Simulation summary

Na2BeGeSe2S2 (C2) was studied in DFT-PBEsol, where its cell volume V equals 352.0 Å³ and its number of atoms in the cell equals 16. GeSiO4 (I-4) was studied in PET-MAD-S 1.6 (machine-learned potential), where its cell volume V equals 183.9 Å³, its number of formula units Z equals 2 and its volume per atom equals 15.33 Å³.